{"compound": "calcium monophosphide", "space_group": "P-62m, no. 189", "method": "r2SCAN meta-GGA", "magnetic moment [μB/formula unit]": 0.00}
{"compound": "SnGe2Te3", "space_group": "P3m1, no. 156", "method": "r²SCAN+rVV10", "total spin moment per formula unit [μB]": 0.00}
{"compound": "IrFe2MnO6", "space_group": "Ibca, no. 73", "method": "HSE06 hybrid DFT", "remark": "the magnetic order is undecided", "total spin moment [μB per formula unit]": 4.0}
{"compound": "AuCu3-type Pd3Pu", "space_group": "Pm-3m, no. 221", "method": "r2SCAN meta-GGA", "magnetic moment [μB per formula unit]": 0.00}
{"compound": "Mg3B2N4", "space_group": "Ccce", "method": "r2SCAN meta-GGA", "total magnetic moment [μB per formula unit]": 0.00}
{"compound": "europium(II) hydride", "space_group": "Pnma, no. 62", "method": "r2SCAN meta-GGA", "magnetic moment [μB/formula unit]": 7.00}
{"compound": "W2Zn3CdPb2O12", "space_group": "I4_1/acd, no. 142", "method": "r²SCAN+U", "magnetic moment per formula unit [μB]": 0.00}
{"compound": "VCuO4", "space_group": "Imma, no. 74", "method": "r²SCAN+U", "net magnetisation per formula unit [Bohr magnetons]": 0.00}
{"compound": "SnGaHg2", "space_group": "I-42d, no. 122", "method": "r²SCAN+rVV10", "net magnetisation per formula unit [Bohr magnetons]": 0.00}
{"compound": "ThOsC6N6", "space_group": "P312, no. 149", "method": "r²SCAN+rVV10", "net magnetic moment [μB per formula unit]": 0.00}
{"compound": "Hf3O3N2", "space_group": "R-3m, no. 166", "method": "HSE06 hybrid DFT", "total magnetic moment per formula unit [μB]": 0.00}
{"compound": "TlTaCs2Po4", "space_group": "I-42m, no. 121", "method": "r²SCAN+rVV10", "total magnetic moment [μB/formula unit]": 0.00}
{"compound": "Al4Ag3Ta4C2", "space_group": "R3m, no. 160", "method": "r2SCAN meta-GGA", "total magnetic moment [μB/formula unit]": 0.00}
{"compound": "NaTlNpCl5", "space_group": "C2/c", "method": "r²SCAN+U", "magnetic moment per formula unit [μB]": 4.0}
{"compound": "Mn4CaO5", "space_group": "R-3m, no. 166", "method": "r²SCAN+U", "magnetic moment per formula unit [μB]": 0.00}
{"compound": "MgInGaO4", "space_group": "R3m", "method": "r2SCAN meta-GGA", "total magnetic moment [μB/formula unit]": 0.00}
{"compound": "Sb8Te3", "space_group": "R-3m, no. 166", "method": "rev-vdW-DF2", "total spin moment [μB/formula unit]": 0.00}
{"compound": "Sc8N7", "space_group": "Fm-3m, no. 225", "method": "r2SCAN meta-GGA", "net magnetic moment [μB/formula unit]": 0.00}
{"compound": "L12 Ni3Pd", "method": "DFT (PBEsol)", "net magnetisation [μB per formula unit]": 2.40}
{"compound": "Cu2BaS2", "space_group": "Fmmm, no. 69", "method": "r2SCAN meta-GGA", "net moment per formula unit [μB]": 0.00}
{"compound": "lead(II) arsenate", "space_group": "R-3m, no. 166", "method": "r2SCAN meta-GGA", "magnetic moment [μB/formula unit]": 0.00}
{"compound": "GaMn2C MAX phase", "space_group": "P6_3/mmc, no. 194", "method": "r2SCAN meta-GGA", "total magnetic moment [μB per formula unit]": 0.00}
{"compound": "Ir4Cr3O14", "space_group": "P4_2/mnm, no. 136", "method": "r²SCAN+U", "remark": "the magnetic order is undecided", "total magnetic moment [μB/formula unit]": 1.77}
{"compound": "FeMoZr", "space_group": "Amm2, no. 38", "method": "r2SCAN meta-GGA", "magnetic moment [μB/formula unit]": 0.00}
{"compound": "Sn2CoFe", "space_group": "P4/mmm, no. 123", "method": "DFT-LDA", "remark": "another spin order may be lower", "magnetic moment [μB per formula unit]": 1.36}
{"compound": "NaTi2(AsO4)3", "space_group": "R-3c", "method": "r2SCAN meta-GGA", "magnetic moment [μB per formula unit]": 0.00}
{"compound": "Fe3Mg4O8", "space_group": "Immm, no. 71", "method": "r²SCAN+U", "net magnetic moment [μB per formula unit]": 6.0}
{"compound": "Sr2Br3F13", "space_group": "P-1, no. 2", "method": "PBE0", "total spin moment [μB per formula unit]": 0.00}
{"compound": "TlNa2Sb4", "space_group": "Pbam, no. 55", "method": "r²SCAN+rVV10", "magnetic moment [μB per formula unit]": 0.00}
{"compound": "Ni2PdPt2Fe5", "space_group": "Pmmm, no. 47", "method": "HSE12s", "remark": "doubtful: the cells may be in different spin or electronic states, so their differences needn't come from the stated change; another spin order may be lower", "magnetic moment per formula unit [μB]": 19.34}
{"compound": "Rh6Th2H", "space_group": "Fm-3m, no. 225", "method": "r2SCAN meta-GGA", "total magnetic moment [μB per formula unit]": 0.00}
{"compound": "SnMg5Sc6", "space_group": "Cmmm, no. 65", "method": "r2SCAN meta-GGA", "net magnetisation per formula unit [Bohr magnetons]": 0.00}